Computed values

When Lu2ScAlO6 (R3) is calculated with BLYP, the unit cell volume (hexagonal axes) is 372.9 Å³ and the number of atoms in the cell is 30.